Computed values

LaAuTeS [R-3m], electrons
functional: r2SCAN with spin–orbit coupling
remark: The undoped crystal's own electrons and holes change the coefficient by 10 μV/K or more up to 10¹⁹ per cm³ at 300 K, up to 10¹⁹ at 600 K and up to 10¹⁹ at 900 K, and the second set's often at heavier doping and lower temperature too. Those values hang on the gap, and on giving electrons and holes the same relaxation time. r2SCAN can close a real gap
Seebeck coefficient at 300 K (doping 1e+18 per cm³): -41 μV/K
Seebeck coefficient at 300 K (doping 1e+19 per cm³): -90 μV/K
Seebeck coefficient at 300 K (doping 1e+20 per cm³): -22 μV/K

KLaFeC6N6 [P-31c], positive charge carriers (holes)
functional: r2SCAN with spin–orbit coupling
remark: The holes are so heavy that they may hop rather than move in bands, which the calculation assumes
Seebeck coefficient at 300 K (doping 1e+18 per cm³): 704 μV/K
Seebeck coefficient at 300 K (doping 1e+19 per cm³): 506 μV/K
Seebeck coefficient at 300 K (doping 1e+20 per cm³): 307 μV/K

Li4O3H3Cl [P2_1/m], positive charge carriers (holes)
functional: r2SCAN with spin–orbit coupling
remark: The holes are so heavy that they may hop rather than move in bands, which the calculation assumes
Seebeck coefficient at 300 K (doping 1e+18 per cm³): 756 μV/K
Seebeck coefficient at 300 K (doping 1e+19 per cm³): 558 μV/K
Seebeck coefficient at 300 K (doping 1e+20 per cm³): 361 μV/K
Seebeck coefficient at 300 K (doping 1e+21 per cm³): 179 μV/K

KAuS2O8 [C2/c], free carriers (electrons)
functional: HSE06 with spin–orbit coupling
remark: The electrons are so heavy that they may hop rather than move in bands, which the calculation assumes
Seebeck coefficient at 300 K (doping 1e+18 per cm³): -743 μV/K
Seebeck coefficient at 300 K (doping 1e+19 per cm³): -545 μV/K
Seebeck coefficient at 300 K (doping 1e+20 per cm³): -347 μV/K
Seebeck coefficient at 300 K (doping 1e+21 per cm³): -155 μV/K